r2SCAN+rVV10 and r2SCAN gives Au2BaSSe3Sn (P1, triclinic) (remark: signs depend on the cell's orientation) a piezoelectric stress coefficient (e31) of -0.01 C/m², a piezoelectric stress coefficient (e32) of -0.02 C/m², a piezoelectric stress coefficient (e33) of 0.05 C/m², a piezoelectric stress coefficient (e34) of -0.03 C/m², a piezoelectric stress coefficient (e35) of -0.05 C/m² and a piezoelectric stress coefficient (e36) of 0.01 C/m².
r2SCAN meta-GGA gives half-Heusler HfRhSb (F-43m) (remark: signs depend on the cell's orientation) a piezoelectric stress coefficient (e14) of -0.23 C/m².
r2SCAN meta-GGA gives AsP3Sn2Zn2 (C2, monoclinic) (remark: signs depend on the cell's orientation) a piezoelectric stress coefficient (e14) of 0.02 C/m², a piezoelectric stress coefficient (e16) of -0.04 C/m², a piezoelectric stress coefficient (e21) of -0.07 C/m², a piezoelectric stress coefficient (e22) of -0.01 C/m², a piezoelectric stress coefficient (e23) of 0.00 C/m² and a piezoelectric stress coefficient (e25) of 0.04 C/m².